First-principles data

Crystal & Symmetry & Functional & per-atom electron population of the occupied Gd(5d) states & E$_F$-referenced center of mass of the occupied Gd 5d partial DOS [eV] & per-atom electron population of the occupied Gd(4f) states & E$_F$-referenced center of mass of the occupied Gd 4f partial DOS [eV] & per-atom electron population of the occupied Cu(3d) states & E$_F$-referenced center of mass of the occupied Cu 3d partial DOS [eV] \\
\hline
orthorhombic Cu1 Gd1 Si2 & Cmcm, #63 & DFT-r2SCAN & 2.4 & -3.14 & 7.1 & -5.45 & 9.7 & -4.13 \\